Crystal & Space group & Case & experimental value & Method & Remark & Result \\
\hline
Ba4Ag2Au intermetallic & C2/m & - & - & r²SCAN & - & V_zz at the Ag nucleus 6.97 ×10²¹ V/m²; EFG asymmetry (Ag) 0.55 \\
HfSe2I2 & C2/m & - & - & r²SCAN+D3(BJ)-ATM & - & ΔH_f -1.1 eV atom⁻¹ \\
film of Cu (001) on 4H-structured SiC (11−20) & - & - & Cu on SiC (6H): Schottky barrier for electrons = 1.26 eV ((0001) face, laterally homogeneous, image-force corrected, I/V) & r²SCAN+rVV10 with HSE06 band edges & - & n-type SBH 1.60 eV \\
EuInN & P4/nmm & - & - & r²SCAN & - & mean net atomic charge of Eu from Bader analysis 1.52 e; mean net atomic charge of In from Bader analysis 0.17 e; mean net atomic charge of N from Bader analysis -1.68 e \\
YIn3S6 (yttrium indium sulfide) & P21/m & at a temperature of 300 K & - & r²SCAN & - & phonon thermal conductivity in the a direction inside one 100 nm grain 1.1 W/mK; single-grain lattice thermal conductivity κ_l (b axis, 100 nm grain) 1.7 W/mK; lattice contribution to the thermal conductivity along c within one grain of size 100 nm 0.78 W/mK \\
CaLaMgZn & P4mm & - & - & r²SCAN & - & V_zz at the Ca nucleus 0.11 ×10²¹ V/m²; EFG asymmetry (Ca) 0.00; magnitude of e²qQ/h at the Ca site 0.105 MHz; highest-frequency Ca NQR line 0.023 MHz; V_zz at the La nucleus -4.68 ×10²¹ V/m²; EFG asymmetry (La) 0.00 \\
quadruple perovskite LaMn7O12 & C2/m & - & - & r²SCAN+U & - & shortest Mn–O bond length 1.94 Å; shortest La–O bond length 2.63 Å \\
C8H9F8N4NiP & C2/c & - & - & r²SCAN+rVV10 & - & hole effective mass along b 15 m0; a-axis hole effective mass 22 m0 \\
O75W25 glass & - & Ti-for-W substitution, averaged over sites, E_F = E_VBM, μ_Ti from ω-Ti and μ_W from bcc W & - & r²SCAN & the same calculation in HSE06 failed its lab check; a learned potential made the glass & formation energy of the -1 charge state 1.72 eV; formation energy of the -2 charge state 2.23 eV; formation energy of the -3 charge state 5.00 eV \\
La3ZnSi3 (lanthanum zinc silicide) & Imm2 & - & - & r²SCAN & - & Fermi-level density of states 0.43 per eV per atom \\
AgCoScF6 (silver cobalt scandium fluoride) & P-31c & - & - & r²SCAN+U & - & net magnetization 0.3 μB per atom \\
Y3PdPt2InSn2 & Amm2 & - & - & r²SCAN & - & total DOS at the Fermi energy calculated with SOC 0.37 per eV per atom \\
CaAuGa2 & Cmcm & - & - & r²SCAN & - & (ρλ)_max (worst transport axis) 19.9 ×10⁻¹⁶ Ω m² \\
KNaO (potassium sodium oxide) & P4/nmm & at a temperature of 300 K & - & r²SCAN & - & phonon thermal conductivity (κ_ph) 2.2 W/mK; lattice thermal conductivity κ_pure of isotopically pure material 2.2 W/mK; lattice thermal conductivity including grain-boundary scattering (100 nm grains) 2.0 W/mK; thermal diffusivity due to phonons 0.94 mm²/s; ρc_v 2.33 MJ/(m³ K); heat-capacity-weighted anharmonic phonon linewidth as a percentage of frequency 5.8 \\
Cs2Te2 (cesium telluride) & Pbam & Te vacancy & - & r²SCAN+rVV10 with HSE06 band edges & - & (0/-1) defect level above the top of the valence band 1.41 eV; (0/-1) defect level below the bottom of the conduction band 0.42 eV; (-1/-2) defect level above the top of the valence band 1.75 eV; (-1/-2) defect level below the bottom of the conduction band 0.08 eV \\
AgZn2Al & R3m & - & - & r²SCAN & - & ΔH_f 0.0 eV atom⁻¹ \\